r2SCAN+U+rVV10 predicts that Rb2MnFeCl6 (space group Immm) has a hole effective mass along the c axis of 4.0 m_0, a hole mass along the a-axis of 6.3 m_0 and a hole effective mass along b of 8.9 m_0.

r2SCAN+rVV10 gives Rb2Sr2NpS6 (space group C2/m) a hole effective mass along b of 1.7 m_0, an effective hole mass m_h along the reciprocal axis a* of 2.4 m_0 and a hole effective mass along the c axis of 5.8 m_0.

r2SCAN+rVV10 predicts that Rb3PrBi2Se6 (space group C2/m) has a hole mass along the a-axis of 0.75 m_0, a hole effective mass along b of 0.80 m_0 and an effective hole mass along the ab-plane normal of 21 m_0.

r2SCAN+rVV10 gives C23H16S (space group P-1) an effective hole mass along a direction 3° from the a axis of 3.3 m_0 and a hole effective mass at 6 degrees from the direction perpendicular to the ab plane of 24 m_0.

r2SCAN+rVV10 gives KOH·4H2O (space group P2_1/c) a hole effective mass along the c axis of 7.0 m_0.

r2SCAN+rVV10 gives ordered Y2Se2.5S0.5 (space group C2/m) a valence-band hole effective mass at an angle of 8° to the reciprocal axis a* of 0.51 m_0, a hole effective mass along b of 0.79 m_0 and an effective mass of holes at 8° to the c-axis of 0.98 m_0.

r²SCAN gives CeTiO4 (space group P2/c) an effective mass of holes at 17° to the c-axis of 1.0 m_0, a valence-band hole effective mass at an angle of 17° to the reciprocal axis a* of 2.2 m_0 and a hole effective mass along b of 2.3 m_0.

r2SCAN+rVV10 predicts that Nb2Br8Cl (space group P-1) has a m_h* at 2° from [1−11] of 0.57 m_0 and a m_h* at 6° from [1−1−1] of 11 m_0.